Simulation summary

- LaAgAl (C2/m, monoclinic): r2SCAN (remark: metallic, and in good metals electrons carry most of the heat) bulk/shear modulus ratio 2.18, longitudinal sound velocity 4.00 km/s, shear-wave speed cs 2.13 km/s, Debye velocity 2.38 km/s, Debye temperature TD 245 K, minimum lattice thermal conductivity 0.55 W/(m·K)
- Rb4SnSiTe6 (P1, triclinic): r²SCAN+rVV10 energy above hull (E_hull) 18 meV per atom, cohesive energy 3.03 eV/atom, density ρ 4.20 g cm⁻³, heat of formation with spin-orbit effects included -0.804 eV/atom